Calculated properties

formula	symmetry	functional	result
Nb6O	P-1	r²SCAN	volume of the unit cell 114.9 Å³; number of atoms in the cell 7
SnSi3	P-4m2	r²SCAN	unit cell volume 93.71 Å³; number of formula units Z 1